With r2SCAN meta-GGA, we obtain for LaNi8 in R-3m a magnetic moment per atom of 0.46 μ_B/atom.

Calculations on AgAl₃Te₅ in P4̄, No. 81 with r²SCAN+rVV10 yield a magnetic moment per atom of 0.00 μ_B/atom.